With DFT-PBEsol, we obtain for Heusler ScAu₂Al a wavenumber of the lowest-lying optical phonon at the Brillouin zone centre (negative if imaginary) of 68.81 cm⁻¹, an average linear thermal expansion coefficient at 300 K of 15.05 ×10⁻⁶ K⁻¹, a macroscopic Grüneisen parameter at 300 K of 2.564, a molar heat capacity at constant pressure and 300 K of 99.64 J/(mol K) and a S at 298.15 K of 173.92 J/(mol K).
Calculations on NiCu2Al [P2/m] with DFT-PBEsol yield a wavenumber of the lowest-lying optical phonon at the Brillouin zone centre (negative if imaginary) of 93.80 cm⁻¹, an average linear thermal expansion coefficient at 300 K of 12.87 ×10⁻⁶ K⁻¹, a macroscopic Grüneisen parameter at 300 K of 1.917, a molar heat capacity at constant pressure and 300 K of 94.88 J/(mol K) and a S at 298.15 K of 117.48 J/(mol K).
With DFT-PBEsol, we obtain for cubic antiperovskite Ca₃NSb a wavenumber of the lowest-lying optical phonon at the Brillouin zone centre (negative if imaginary) of 112.9 cm⁻¹, an average linear thermal expansion coefficient at 300 K of 12.58 ×10⁻⁶ K⁻¹, a macroscopic Grüneisen parameter at 300 K of 1.391, a molar heat capacity at constant pressure and 300 K of 115.15 J/(mol K) and a S at 298.15 K of 151.15 J/(mol K).
Calculations on orthorhombic Ag1 K2 P1 [No. 63] with PET-OMAD-S (machine-learned potential) yield a wavenumber of the lowest-lying optical phonon at the Brillouin zone centre (negative if imaginary) of 72.34 cm⁻¹, an average linear thermal expansion coefficient at 300 K of 28.87 ×10⁻⁶ K⁻¹, a macroscopic Grüneisen parameter at 300 K of 1.393, a molar heat capacity at constant pressure and 300 K of 99.32 J/(mol K) and a S at 298.15 K of 162.80 J/(mol K).